Simulation summary

ZrSO<sub>5</sub> (space group #62) by SevenNet-l3i5 (machine-learned potential) => cell volume (Z = 4) 465.5 Å³